Computed values

r2SCAN gives orthorhombic PdAg$_2$F$_5$ (Immm, no. 71) an electron mass (along b) of 1.9 m_e.
r²SCAN+rVV10 predicts that triclinic C$_7$H$_8$BBrO$_3$ (P$\bar{1}$, no. 2) has an electron mass (at 6° from a) of 2.5 m_e, an electron mass (at 4° from the normal to the ac plane) of 8.4 m_e and an electron mass (at 24° from the normal to the ab plane) of 23 m_e.